Simulation summary

Q: What does B3LYP-D3(BJ) energies with OrbMol vibrations in transition-state theory give for Me3GeNMe2 at 200 °C?
A: The log₁₀ of the oxide selectivity S$_{oxide}$ is 9.56.